Within DFT (r2SCAN), intermetallic Y4Ir3Pd (space group P4/mmm) is found to have an orbital-resolved DOS at EF for Y 4d (eV⁻¹ per Y atom) of 0.31, an orbital-resolved DOS at EF for Ir 5d (eV⁻¹ per Ir atom) of 0.46 and an orbital-resolved DOS at EF for Pd 4d (eV⁻¹ per Pd atom) of 0.15.
Within DFT (r2SCAN), intermetallic W2CrFe (space group Fm-3m) (with the lattice vectors of Ta2CrFe) (remark: doubtful) is found to have a mean magnitude of the group velocity on the Fermi surface of 2.961 10⁵ m/s.
Within DFT (r2SCAN), the thallium platinum fluoride Tl2PtF5 (space group Immm) is found to have an electron effective mass along a of 0.18 m₀.
Within r2SCAN+rVV10 with HSE06 band edges, a vertical LaOCl/HfNCl heterostructure of monolayers is found to have a conduction band offset (LaOCl relative to HfNCl) of 1.95 eV.
Within DFT (r2SCAN), ScMo5 (space group Cmmm) is found to have an interband part of Im ε(ω) at a photon energy of 0.5 eV of 67, an interband part of Im ε(ω) at a photon energy of 0.75 eV of 61, an interband part of Im ε(ω) at a photon energy of 1 eV of 49, an interband part of Im ε(ω) at a photon energy of 1.25 eV of 44, an interband part of Im ε(ω) at a photon energy of 1.5 eV of 44 and an interband part of Im ε(ω) at a photon energy of 2 eV of 33.
Within hybrid DFT (HSE06), the (Zr(Hf) + Y(Hf)) complex in monoclinic hafnium oxide (space group P21/c) is found to have a pairing energy for EF at midgap (> 0 is attractive) of 0.02 eV, a pairing energy for EF at the CBM (> 0 is attractive) of -0.09 eV and a pairing energy for neutral pair from neutral constituents (> 0 is attractive) of 0.01 eV.
Within r2SCAN shifted to the HSE06 gap, magnesium heptaboride (space group Imma) is found to have a RI (long-wavelength limit) of 2.91, an ε_inf of 8.50, a real part of the complex refractive index at 589 nm of 3.12, a zero-frequency electronic birefringence Δn(0) of 0.094, a double refraction for 589 nm light of 0.144 and a direct absorption edge (α = 1 μm⁻¹) of 2.76 eV.
Within r2SCAN + spin-orbit coupling, positive charge carriers (holes) in bismuth oxysulfide (space group Pnnm) (remark: The undoped crystal's own electrons and holes change the coefficient by 10 μV/K or more up to 10¹⁸ per cm³ at 900 K, and the second set's often at heavier doping and lower temperature too. Those values hang on the gap, and on giving electrons and holes the same relaxation time. r2SCAN usually makes a gap too narrow. HSE06 gives these bands a gap of 1.25 eV) is found to have a maximum power factor per unit relaxation time (PF/τ) at 300 K of 26 ×10¹⁰ W/(m K² s), a maximum power factor per unit relaxation time (PF/τ) at 600 K of 75 ×10¹⁰ W/(m K² s) and a maximum power factor per unit relaxation time (PF/τ) at 900 K of 100 ×10¹⁰ W/(m K² s).
V3SeI7 (space group P1) was studied in r2SCAN+U+rVV10, where its in-plane hole mass equals 1.7 m₀, its effective hole mass for density of states calculations equals 3.6 m₀, its Nv at 300 K equals 1.7e+20 per cm³, its energy offset ΔE to the next same-spin valence band equals 0.02 eV and its depth of the opposite-spin valence-band top below the VBM equals 0.17 eV.
Within DFT (r2SCAN), AcPuO4(OH)2 (space group P-1) is found to have a magnetization M of 0.00 μB/atom.
Cu2PuBr8 (space group C2/m) was studied in r2SCAN+U+rVV10, where its magnetization M equals 0.36 μB/atom.
the tungsten cobalt carbide W4Co2C (space group Fd-3m) was studied in DFT (r2SCAN), where its magnetization M equals 0.27 μB/atom.
Interstitial N in Hf2N2S (space group P-3m1) was studied in r2SCAN with HSE06 band edges, where its luminescence band width at 300 K for capture of an electron by the defect with charge 0 equals 0.50 eV.
Within hybrid DFT (HSE06), ordered Cd0.5Hg0.5Te (space group P4/mmm) ((1,1) superlattice) is found to have a calculated energy band gap of 0.00 eV.
Within r2SCAN+U, the barium iron chromium oxide BaFeCr2O8 (space group C2/m) (remark: without LO-TO splitting) is found to have a top zone-centre optical mode of 965 cm⁻¹.
Within DFT (r2SCAN), intermetallic FeCo5Ga2 (space group P4/mmm) is found to have a D_calc of 8.84 g/cc, an E_compound − E_competing phases of -3 meV/atom, an energy of cohesion of 4.42 eV atom⁻¹ and an electronic DOS g(EF) of 0.28 per eV per atom.